First-principles data

[r²SCAN+rVV10 shifted to the HSE06 gap] C13H9N3O6S2 [P-1]: calculated absorption threshold measured from the band-gap energy = 0.04 eV, direct absorption onset at α = 10 μm⁻¹ = 2.94 eV, α_direct at λ = 589 nm = 0.00 per μm, maximum theoretical PV efficiency for a 0.5-micrometer-thick absorber (direct absorption only) = 13.2 %
[r²SCAN+U+rVV10 shifted to the HSE06 gap] Cr2NaK3Cl9 [P-3m1, no. 164]: calculated absorption threshold measured from the band-gap energy = 0.02 eV, direct absorption onset at α = 10 μm⁻¹ = 0.68 eV, α_direct at λ = 589 nm = 2.4 per μm, maximum theoretical PV efficiency for a 0.5-micrometer-thick absorber (direct absorption only) = 14.0 %